First-principles data

According to N12, Sc3LaAs4Se4 (space group Pm, monoclinic) (ε_biax = +1.5% in the (010) plane) has a strain energy of 3.439 meV atom⁻¹ and a ⟨σ∥⟩ (tension positive) of 1.983 GPa.
At the r2SCAN+rVV10 level, Ba3PdAs (space group P21/c) shows a mean atoms-in-molecules (AIM) charge on Ba of 1.11 e, a mean atoms-in-molecules (AIM) charge on Pd of -1.46 e and a mean atoms-in-molecules (AIM) charge on As of -1.87 e.
At the r²SCAN level, interfacial boron impurity on germanium lattice sites, NiGe(101) on Ge(111) (1.79×10¹⁴ cm⁻²) (remark: the Fermi level reaches a band edge; an idealized interface; this method failed its lab check) shows a change in n-type Schottky barrier height (doped − undoped) of 0.15 eV.
According to r²SCAN, a randomly substituted solid solution of LaTiCrAl20 (space group Fd-3m, cubic) has an alloy mixing energy E_mix of 4.4 meV atom⁻¹, an enthalpic interaction parameter of 0.203 eV per shared site, a net spin moment ms of 0.06 Bohr magnetons per atom, a calculated density of 3.36 g/cm³ and a relative volume deviation from Vegard's law of 0.0 %.
At the r²SCAN level, Al2ZnSe2S2 (space group C2, monoclinic) (300 K) shows a κ_lat (a axis) of 9.5 W/mK, a κL,b of 12 W/mK and a c-axis phonon thermal conductivity kph of 10 W/mK.
At the r²SCAN level, AuCaSb (space group P6_3/mmc, hexagonal) shows a formation energy per atom of -0.92 eV atom⁻¹.
At the r²SCAN level, K3Cm(PO4)2 (space group P2_1/m, monoclinic) shows a shortest P–O bond length of 1.52 angstrom, a minimum Cm–O interatomic distance of 2.33 angstrom and a shortest K–O bond length of 2.64 angstrom.
At the r²SCAN level, Mo5P4 (space group I4/m, tetragonal) shows a reflectivity (450 nm) of 48 %, a reflectivity (550 nm) of 52 %, a reflectivity (633 nm) of 52 % and a reflectivity (650 nm) of 52 %.
According to r2SCAN+rVV10, IrAg2Br6 (space group P-31m, trigonal) has an atomic volume of 26.7 Å³ per atom.
At the r2SCAN+U+rVV10 level, MgCoCl4 (space group P2/m) shows a hole effective mass along [010] of 0.65 m_0 and a mh* (∥ c) of 9.8 m_0.
According to r²SCAN, CuAgNiCo (space group Pmm2, orthorhombic) has a lowest optical-branch frequency at the BZ center (negative for an imaginary mode) of 95.25 cm^-1.
According to r2SCAN+rVV10 shifted to the HSE06 gap, RhBr2Cl (space group Fddd, orthorhombic) has a static refractive index n(0) of 2.42, an electronic dielectric constant of 5.86, an index of refraction at 589 nm of 2.63, a static electronic birefringence of 0.172, a Δn at 589 nm of 0.233 and an Abbe's number of 7.1.
At the r²SCAN level, SrAg2SnS4 (space group I222) shows a shear modulus of 15.3 GPa, a Young modulus of 40.8 GPa, a Poisson ratio of 0.34, a calculated density of 4.75 g/cm³, a modulus of hydrostatic compression of 39.1 GPa and a Ranganathan–Ostoja-Starzewski anisotropy index of 0.62.
At the r²SCAN level, Rb2SeOF4 (space group Cmcm) shows a zz component of the Se electric-field-gradient tensor in its principal axis system of -51.6 ×10²¹ V/m², a (Vxx − Vyy)/Vzz at the Se site of 0.01, a zz component of the O electric-field-gradient tensor in its principal axis system of 14.6 ×10²¹ V/m², a (Vxx − Vyy)/Vzz at the O site of 0.04, a modulus of the oxygen nuclear quadrupole coupling e²Qq/h of 9.04 MHz and a position of the highest-frequency peak in the oxygen NQR spectrum of 2.71 MHz.
According to SevenNet-l3i5 (machine-learned potential), MgCa3B16 (space group Pm, monoclinic) has a formation energy per atom of -0.26 eV atom⁻¹.
At the r²SCAN level, Co3Ni2Si5 (space group P4/mmm) shows a formation energy per atom of -0.29 eV atom⁻¹.
According to linear response in PBEsol, Al2NbTi3 (space group P-3m1, trigonal) has a λe-ph of 0.65.
According to r2SCAN+rVV10, epsilon-V4Ag2O11 (space group C2/m, monoclinic) has a net magnetic moment μ of 0.00 Bohr magnetons per atom.
At the r2SCAN+U level, Ni3Zn4Mg24PbO32 (space group I4/mmm, tetragonal) shows an incompressibility of 168 GPa.
At the r²SCAN level, Sn2Ni2Ba (space group P4/nmm, tetragonal) shows a density of states at the Fermi level with spin-orbit coupling of 0.68 per eV per atom.
At the r²SCAN level, GaAl2BAs4 (space group P3m1) (on the lattice of GaAl2BP4) shows a lowest optical-branch frequency at the BZ center (negative for an imaginary mode) of 41.79 cm^-1.
At the PBEsol level, Cd substituting for Ga in Ca2InGaN2 (space group P4mm) (1 in 4) (remark: doubtful) shows a DOS within ~0.4 eV of EF of 0.186 states/eV per atom.
According to SCAN, TiGe2 (space group I4/mmm, tetragonal) (remark: doubtful: it includes the strain energy of another functional's geometry) has a formation energy per atom of -0.32 eV atom⁻¹.
At the r2SCAN+rVV10 level, BaCaRh2Ge2 (space group P4mm) shows an intraband plasma frequency of 2.97 eV, an rms band velocity at the Fermi level of 4.03 ×10⁵ m/s, a product of electrical resistivity ρ and carrier mean free path λ of 24.2 ×10⁻¹⁶ Ω m², a minimum plasma energy ħω_p of 2.78 eV, a largest principal plasma frequency of 3.31 eV and a ρλ product along the best axis of 19.3 ×10⁻¹⁶ Ω m².
According to PBEsol, RhRuYAs2 (space group I-4m2, tetragonal) has a DOS within ~0.2 eV of EF of 0.453 states/eV per atom, a Hill-averaged shear modulus GH of 58.58 GPa, an isotropic Young's modulus in the Voigt–Reuss–Hill (VRH) scheme of 155.4 GPa, an elastic constant C11 of 247.7 GPa, an elastic constant C12 of 108.8 GPa and an elastic constant C13 of 106.2 GPa.
According to HSE06, YBi(PO4)2 (space group I-4m2) has a calculated Eg^dir of 6.24 eV, a calculated E_gap with SO coupling of 4.96 eV and a calculated smallest direct gap including spin–orbit coupling (SOC) of 5.04 eV.
According to r²SCAN, Np3NaRb2O12 (space group R-3m, rhombohedral) has a ΔE(VB1–VB2) of 0.15 eV.
At the r²SCAN level, Y8P3NTe4 (space group R-3m, rhombohedral) shows an atomic volume of 24.8 Å³ per atom.
At the HSE06 level, ZrSe3 (space group P21/m) shows a formation energy per atom of -1.23 eV atom⁻¹.
According to SG4, MoPt2-type Pt2V (-2.25% biaxial strain in (010), no Poisson relaxation) has a lowest optical-branch frequency at the BZ center (negative for an imaginary mode) of 120.4 cm^-1.
At the MS1 level, the (100) surface of MgZr2Sn (space group I4/mmm) (8.6 Å film) (remark: doubtful: it includes the strain energy of another functional's geometry) shows a surface energy per unit area of 1.38 J/m².
At the r²SCAN level, BaCu2O4 (space group I41/a) (at 300 K) shows a κ_lat (a axis) of 8.0 W/mK, a κL,b of 8.0 W/mK and a c-axis phonon thermal conductivity kph of 6.9 W/mK.